{"formula": "Ni4Zr5P4", "sg": "I4/m", "xc": "r²SCAN", "ρλ figure of merit along the worst transport axis [×10⁻¹⁶ Ω m²]": 22.8}